DFT results

compound	space group	functional	⟨mh*⟩ (HSE06) [m₀]
chalcopyrite silver aluminum disulfide	I-42d	HSE06 with spin-orbit coupling where it matters, averaged at 300 K, over all directions	1.98